DFT results

At the DFT (r2SCAN) level, AlTl₂F₅ in Cmcm shows an electron density of states mass of 0.76 m_e, an effective density of conduction states at 300 K of 1.7e+19 per cm³, a distance to the next conduction band of 0.93 eV, a hole mass of 1.1 m_e, a hole density of states mass of 1.4 m_e and an effective density of valence states at 300 K of 4.1e+19 per cm³. According to r²SCAN+rVV10, C₇H₁₇Cl₂F₃N₂O₄Pt in P1̄ has a nearest neighbours (Pt–O) of 1.99 Å and a nearest neighbours (Pt–Cl) of 2.33 Å. According to r²SCAN+rVV10, RbTl2UCl8 in P2/m has a magnetisation of 0.030 T. At the DFT (r2SCAN) level, Pd₂LaBa in P2₁/m shows a field gradient Vzz (Ba) of -6.43 ×10²¹ V/m², a field gradient's asymmetry (Ba) of 0.51, a quadrupole coupling size (Ba) of 36.7 MHz, a highest NQR line (Ba) of 19.1 MHz, a field gradient Vzz (La) of 4.52 ×10²¹ V/m² and a field gradient's asymmetry (La) of 0.48. According to DFT (r2SCAN), Sr6Co4O13 in Cmmm has an elongation of the equilibrium shape of 1.02, a flatness of the equilibrium shape of 1.29, a share of the equilibrium shape on its main form of face of 39 %, a mean surface energy of the equilibrium shape of 0.817 J/m², a formation energy of a 5 nm particle of -2.127 eV per atom and a sphericity of the equilibrium shape of 0.88. At the DFT (LDA) level, Pd₃Mg in P6₃/mmc shows a density of states within about 0.2 eV of the Fermi level of 1.076 states/eV per atom. At the DFT (r2SCAN) level, olivine Fe₂GeS₄ shows a vibrational free energy (50 K) of 39 meV/atom, a vibrational free energy (100 K) of 36 meV/atom, a vibrational free energy (200 K) of 21 meV/atom, a vibrational free energy (298 K) of -5 meV/atom, a vibrational free energy (600 K) of -124 meV/atom and a vibrational free energy (1000 K) of -341 meV/atom. At the DFT (r2SCAN) level, TiPdAuIn in F-43m shows an energy of formation of -0.48 eV/atom. According to DFT (r2SCAN), Cr₃AlMg₂S₈ in R3̄m has a hole mass (in the ab plane) of 4.4 m_e and a hole mass (along c) of 3.4 m_e. According to the study of adsorption in HSE06 (starting from r²SCAN's structures), an AuAgSe(201̄) slab in C2/m has an adsorption energy of O by HSE06 of 2.71 eV, an adsorption energy of S by HSE06 of 1.05 eV and an adsorption energy of O less that of S by HSE06 of 1.65 eV. According to r²SCAN+rVV10, glassy C₀.₃₈Si₀.₂₄B₀.₂N₀.₁₈ (ρ = 3.048 g/cm³) (remark: a learned potential made the glass) has a harmonic heat capacity (100 K) of 0.135 J/(g K), a harmonic heat capacity (150 K) of 0.293 J/(g K), a harmonic heat capacity (200 K) of 0.458 J/(g K), a harmonic heat capacity (250 K) of 0.614 J/(g K), a harmonic heat capacity (300 K) of 0.752 J/(g K) and a harmonic heat capacity (400 K) of 0.971 J/(g K). At the r²SCAN shifted to the HSE06 gap level, Cu2MgSnS4 in I-42m shows a refractive index at long wavelengths of 2.60, an electronic permittivity of 6.76, a refractive index at 589 nm of 2.85, a birefringence at long wavelengths of 0.124, a birefringence at 589 nm of 0.226 and an onset of direct absorption at 1 per μm of 1.51 eV. At the DFT (r2SCAN) level, a (001) film of Sr3Au2Ge2 (about 14 Å thick (on the ordered crystal's own axes), with Ba for the outermost Sr) shows a theoretical band gap of 0.00 eV. According to PET-MAD-S 1.6 (machine-learned potential), ScLu₂F₉ in R3̄ has an energy of formation of -4.31 eV/atom. According to DFT (r2SCAN), ZrHfMg₂N₄ in P2/m (at 300 K) has a lattice thermal conductivity (a) of 9.6 W/(m K), a lattice thermal conductivity (b) of 15 W/(m K) and a lattice thermal conductivity (c) of 13 W/(m K). According to DFT (r2SCAN), ZnRh₈ in I4/mmm has an interband ε2 (0.5 eV) of 249, an interband ε2 (0.75 eV) of 119, an interband ε2 (1 eV) of 85, an interband ε2 (1.25 eV) of 64, an interband ε2 (1.5 eV) of 47 and an interband ε2 (2 eV) of 29. At the DFT (LDA) level, AlRhMg₂ in P6₃/mmc (remark: doubtful: it includes the strain energy of another functional's geometry) shows an energy of formation of -0.49 eV/atom. According to r²SCAN with HSE06 band edges, the Vac_{Ba} defect in BaN₆ in P2₁/m (in equilibrium with the phases into which the crystal would decompose) (remark: further charges may be stable) has a formation energy with Fermi level at valence band top (charge 0) of 8.78 eV, a formation energy with Fermi level at valence band top (charge -1) of 8.86 eV and a formation energy with Fermi level at valence band top (charge -2) of 9.70 eV. According to r²SCAN+U, PtCu₄O₅ in P2/m has a nearest neighbours (Cu–O) of 1.94 Å and a nearest neighbours (Pt–O) of 2.02 Å. According to DFT (r2SCAN), PtV₆Sb in Pm3̄ has a states at Fermi level with spin-orbit coupling of 1.03 per eV per atom. At the DFT (r2SCAN) level, Sr3Pd2Ga9 in Immm shows a permittivity at 633 nm (ε1) of -4.8 and a permittivity at 633 nm (ε2) of 22. At the r²SCAN+U+rVV10 level, MnCdCs₂Cl₆ in Fm3̄m shows an electrons per atom (filled shells, Cl 3p) of 5.7 and a band centre from the valence band top (filled shells, Cl 3p) of -2.13 eV. At the DFT (r2SCAN) level, Hf2CTe in R3m shows a width of hyperbolic range of 0.00 eV and a mean interband ε2 from 800 to 2500 nm of 24. According to AMSET without the carriers' screening of phonons (r²SCAN's bands fitted to HSE06's, with spin-orbit coupling), Au₃Zn₂CuSi₂Te₈ in P4̄ has a share of polar phonons in the pure crystal's scattering of holes at 600 K of 95 %, a ratio of the best axis's peak power factor with holes at 600 K by AMSET to the worst axis's at that doping of 1.1, a peak power factor with holes at 600 K by AMSET along the best axis of 19.1 μW/(cm K²), a conductivity with 10¹⁹ holes per cm³ at 600 K by AMSET of 86 S/cm and a mobility with 10¹⁹ holes per cm³ at 600 K by AMSET of 54 cm²/(V s).